[r2SCAN+rVV10] rhombohedral CaPaCl6 (R-3): Pa 6d orbital occupancy per atom = 2.1, Pa 5f orbital occupancy per atom = 1.8, occupied Pa 5f band center relative to the valence band maximum = -1.58 eV, Cl 3p orbital occupancy per atom = 5.4, occupied Cl 3p band center relative to the valence band maximum = -4.01 eV